Simulation summary

Al4PAsSb2 (Cm) by MACE-MPA-0 (machine-learned potential) → cell volume V (16 atoms) 408.1 Å³, volume per atom 25.51 Å³
LaInCN2O2 (P3m1) by SevenNet-l3i5 (machine-learned potential) → cell volume V 104.2 Å³, number of formula units Z 1